Computed values

KI (space group Fm-3m) was studied in r2SCAN+rVV10 and r2SCAN, where its electron Frohlich coupling equals 2.34, its electron polaron binding equals 43 meV, its electron polaron mass equals 0.52 m_e, its hole Frohlich coupling equals 5.18, its hole polaron binding equals 100 meV and its hole polaron mass equals 8.9 m_e.